HSE06 run on triclinic CdHgZn₂S₄ (space group P1) finished: cell volume = 363.3 Å³, number of formula units Z = 2, volume per atom = 22.70 Å³
r2SCAN run on cubic KMgH₃ (space group Pm-3m) finished: cell volume = 63.65 Å³, number of formula units Z = 1
r2SCAN run on orthorhombic MnPd₅ (space group Cmmm) finished: cell volume (12 atoms) = 178.6 Å³, volume per atom = 14.88 Å³
r²SCAN+D4 run on rhombohedral Pr₃P₂ (space group R-3m) finished: cell volume (hexagonal axes, 15 atoms) = 449.1 Å³, volume per atom = 29.94 Å³
r2SCAN run on tetragonal KAlSiO₄ (space group I-4) finished: cell volume (14 atoms) = 212.8 Å³
MACE-MPA-0 (machine-learned potential) run on tetragonal Ba₂BiNbO₆ (space group I4/m) finished: cell volume = 328.4 Å³, number of atoms in the cell = 20, volume per atom = 16.42 Å³
r2SCAN run on GeSn3 (space group Cmme) finished: cell volume = 542.3 Å³, number of formula units Z = 4
HSE06 run on triclinic Hf₁₅SiO₃₂ (space group P1) finished: cell volume (48 atoms) = 549.1 Å³
r2SCAN run on Pb2HfTiO6 (space group Amm2) finished: cell volume = 270.0 Å³, number of formula units Z = 2
SG4 run on monoclinic Na₂HgTe₂ (space group P2₁/m) finished: cell volume = 273.6 Å³, number of formula units Z = 2
MACE-MPA-0 (machine-learned potential) run on orthorhombic HfGeO₄ (space group Fmmm) finished: cell volume (Z = 8) = 1273 Å³, volume per atom = 26.52 Å³
PBE run on orthorhombic Pb₂SiC (space group Pmm2) finished: cell volume = 97.78 Å³, number of formula units Z = 1
r2SCAN run on tetragonal Zr₂TiZnC (space group P4/mmm) finished: cell volume (Z = 1) = 85.00 Å³, volume per atom = 17.00 Å³
r²SCAN+rVV10 run on triclinic C₁₆H₁₃NO₇Zn (space group P-1) finished: cell volume = 702.2 Å³, number of atoms in the cell = 76
r²SCAN+D3(BJ)-ATM run on cubic BP finished: cell volume (Z = 4) = 92.51 Å³, volume per atom = 11.56 Å³
r2SCAN run on NaHgBF4 (space group C2/m) finished: cell volume = 438.2 Å³, number of formula units Z = 4
HSE12 run on monoclinic La₄CoBi₂ (space group P2₁/m) finished: cell volume (14 atoms) = 448.9 Å³, volume per atom = 32.06 Å³
PBE run on LiReO4 (space group P63mc) finished: cell volume (Z = 2) = 309.8 Å³, volume per atom = 25.82 Å³
r2SCAN run on trigonal TlPbSbO₆ (space group P312) finished: cell volume = 120.6 Å³, number of atoms in the cell = 9
r2SCAN run on tetragonal Sc₂Ti₂Ni₇Pd₅ (space group I-42m) finished: cell volume (Z = 2) = 427.7 Å³
SevenNet-0 (machine-learned potential) run on tetragonal Co₂Si₃ (space group P-4c2) finished: cell volume = 245.4 Å³, number of formula units Z = 4, volume per atom = 12.27 Å³
rigid-ion Morse (force field) run on cubic SrCaTiZrO₆ (space group F-43m) finished: cell volume = 516.0 Å³, number of atoms in the cell = 40, volume per atom = 12.90 Å³
PBEsol run on hexagonal AlCo₃Ge₂ (space group P6/mmm) finished: cell volume = 80.28 Å³, number of formula units Z = 1
r2SCAN run on rhombohedral TlInF₆ (space group R-3) finished: cell volume (hexagonal axes, 24 atoms) = 360.1 Å³